DFT results

## Cs3(B12H12)Br (space group #166), (01-12)-oriented surface, terminated by a half-occupied layer of Cs over 2 H, from the bulk band edges
DFT (r2SCAN) results
surface electron affinity χ: 0.23 eV

## lead diselenide (space group #12), (111)-oriented surface, terminated by Se over Se and Pb, from the bulk band edges
r2SCAN+rVV10 results
surface electron affinity χ: 4.30 eV

## ordered Hg0.5Cd0.5Te (space group #156), (10-12)-oriented surface, terminated by a half-occupied layer of Cd over Te, from the bulk band edges
r2SCAN+rVV10 results
surface electron affinity χ: 5.24 eV

## ordered Mg0.25Cd0.75Se0.75Te0.25 (space group #156), (11-20)-oriented surface, 6.5-Å-thick slab
hybrid DFT (HSE06) results
surface electron affinity χ: 3.54 eV

## barium zincate (space group #152), (10-10)-oriented surface, terminated by O over Ba, from the bulk band edges
DFT (r2SCAN) results
surface electron affinity χ: 1.62 eV

## natrotantite (Na2Ta4O11), (10-14)-oriented surface, terminated by O over Na, from the bulk band edges
DFT (r2SCAN) results
surface electron affinity χ: 3.60 eV

## Pb3ZrTi2O9 (space group #25), (100)-oriented surface, terminated by Pb3O3 over ZrTi2O6, from the bulk band edges
hybrid DFT (HSE06) results
surface electron affinity χ: 1.89 eV

## C16H10AgClN2O4 (space group #7), (010)-oriented surface, terminated by O over 2 H (out of C2H2N2), 2 C (out of C2H), ClO (out of C2H2ClO), C2H2O2, C2H2 (out of C2H2ClO), H (out of C2H), H, AgC2, 2 C, C2N2 (out of C2H2N2) and CH2, from the bulk band edges
hybrid DFT (HSE06) results
surface electron affinity χ: 4.79 eV